wurtzite AlN in P63mc, #186, nearest-neighbor Be_Al–Zn_Al pair
functional: PBE0
complex binding energy (positive means attraction) for Be_Al^{×} + Zn_Al^{•} -> (Be_Al–Zn_Al)^{•}: 0.17 eV
complex binding energy (positive means attraction) for Be_Al^{×} + Zn_Al^{×} -> (Be_Al–Zn_Al)^{×}: 0.17 eV
complex binding energy (positive means attraction) for Be_Al^{×} + Zn_Al′ -> (Be_Al–Zn_Al)′: 0.21 eV
complex binding energy (positive means attraction) for Be_Al′ + Zn_Al′ -> (Be_Al–Zn_Al)′′: -0.53 eV

hexagonal Ti2AlO in P63/mmc, #194
functional: r²SCAN
free-carrier plasma frequency: 2.87 eV
square root of the mean-square Fermi velocity: 2.61 ×10⁵ m/s
electrical resistivity times electron MFP: 16.8 ×10⁻¹⁶ Ω m²
ħω_p,min: 2.19 eV
largest intraband plasma frequency: 3.15 eV
ρ0λ along the best axis: 13.4 ×10⁻¹⁶ Ω m²

trigonal LiTl3Cr2Cl9 in P-3m1, #164
functional: HSE06
maximum absolute site-projected moment within Cr spheres: 3.13 Bohr magnetons

tetragonal SrPtZnGa2 in I-4m2, #119
functional: r²SCAN
free-carrier plasma frequency: 5.83 eV
square root of the mean-square Fermi velocity: 7.56 ×10⁵ m/s
electrical resistivity times electron MFP: 11.3 ×10⁻¹⁶ Ω m²
ħω_p,min: 5.51 eV
largest intraband plasma frequency: 5.99 eV
ρ0λ along the best axis: 10.4 ×10⁻¹⁶ Ω m²

triclinic CuNiF5 in P-1, #2
functional: r2SCAN+U
electron density-of-states effective mass: 8.4 m_e
electron effective density of states (Nc) at 300 K: 6.1e+20 per cm³
energy separation to the next conduction band of the same spin: 0.12 eV
effective hole mass: 0.48 m_e
hole DOS mass mdh: 0.70 m_e
valence band effective density of states Nv at 300 K: 1.5e+19 per cm³

triclinic La2W2O9 in P-1, #2, Cl_O center, site 2i at 0.23 0.82 0.09, in the growth that favours it most
functional: r2SCAN with HSE06 band edges
remark: further charges may be stable
E_f(q = +1, EF = E_VBM): -2.03 eV
E_f(q = 0, EF = E_VBM): 1.54 eV

monoclinic CdHgSTe in Cm, #8, +2.4% shear strain between [010] and [001]
functional: optB88-vdW
total energy per atom referenced to zero strain: 0.756 meV per atom
shear stress component: 0.286 GPa

YScTa2O8 in C2, N substituting for O (site 4 of 4), 1 in 16
functional: HSE06
remark: doubtful
calculated largest eigenvalue gap in the neighborhood of the Fermi level: 2.356 eV

tetragonal YIr2CuB in P4/mmm, #123
functional: r²SCAN
modulus of rigidity: 61.9 GPa
Young's modulus: 168 GPa
Poisson's ratio: 0.36
ρ: 12.5 g/cc
hydrostatic bulk modulus: 193 GPa
AU: 5.6

monoclinic Cu2CdGeTe3S in Cm, #8
functional: r2SCAN+rVV10
mean on-site force constant Φii of Cu: 67 N/m
mean on-site force constant Φii of Cd: 78 N/m
mean on-site force constant Φii of Ge: 166 N/m
mean on-site force constant Φii of Te: 125 N/m
mean on-site force constant Φii of S: 136 N/m

CuAu-I ordered In0.5Ga0.5As in P-4m2, #115, nearest-neighbor Be_Ga–v_In pair, an ordered alloy
functional: r²SCAN
remark: Be_Ga–v_In can rearrange into a lower defect
metastable (-2/-1) thermodynamic transition level above the valence band edge: 0.20 eV

Sr3CaZn2 in P4/mmm
functional: r²SCAN
modulus of rigidity: 14.7 GPa
Young's modulus: 35.7 GPa
Poisson's ratio: 0.22
ρ: 3.37 g/cc
hydrostatic bulk modulus: 21.1 GPa
AU: 0.08

scheelite-type YVO4 in I41/a, #88, neutral vanadium-on-Y antisite, 24-atom cell, from the pure elements
functional: PBEsol
ΔEf: 5.94 eV

orthorhombic Cu2SnS3 in Cmc21, #36
functional: r²SCAN
stiffness coefficient c11: 119 GPa
stiffness coefficient c12: 55.1 GPa
stiffness coefficient c13: 43.2 GPa
stiffness coefficient c22: 114 GPa
stiffness coefficient c23: 46.0 GPa
stiffness coefficient c33: 143 GPa

La8C3NCl4 in R-3m
functional: r²SCAN
unscreened free-carrier plasma energy ħω_p: 3.08 eV
lowest principal unscreened plasma frequency: 1.34 eV
first (lowest) plasmon energy: 11.42 eV
solar energy absorption of an opaque layer: 61 %
visible light transmittance of a 10 nm film: 70 %
energy width ΔE of the hyperbolic window: 0.85 eV

CuInHfSe3 in P21/m
functional: r²SCAN
stiffness coefficient c46: 2.9 GPa

trigonal ordered TiS1.5Te0.5 in P3m1, #156
functional: HSE12s
calculated VBM–CBM gap: 0.00 eV

tetragonal FeSc(AsO4)2 in I-4m2, #119
functional: r2SCAN+U and HSE06
peak electromechanical coupling k² of the shear thickness mode: 0.4 %
maximum e31,f: 0.36 C/m2
energy-harvesting figure of merit FOM_max: 0.57 GPa

CuPt4 in I4/m
functional: MACE-MPA-0 (machine-learned potential)
heat of formation: -0.07 eV per atom

triclinic Ag2Al13 in P-1, #2
functional: r²SCAN
shortest Ag–Al distance: 2.79 Å
dNN(Al–Al): 2.79 Å

Sr2GeSe4(100)/cubic GaN(110) junction
functional: r2SCAN+rVV10
ideal work of separation (W_sep): 0.772 J/m2
shortest nearest-neighbor distance across the interface: 2.45 Å
dipole potential step across the interface: -0.915 eV

monoclinic Cs2GeSe3 in C2/m, #12
functional: r2SCAN+rVV10
occupied Se 4p band center relative to the valence band maximum: -1.33 eV

rhombohedral MgTe in R-3m, #166, +1% biaxial strain in the (0001) plane
functional: r2SCAN+D3(BJ)
total energy per atom referenced to zero strain: 1.698 meV per atom
mean biaxial stress (tension positive): 0.820 GPa

hexagonal MgAlB4(11-20) surface in P6/mmm, #191, 9.1 Å film
functional: HSE06
E_vac − EF: 4.69 eV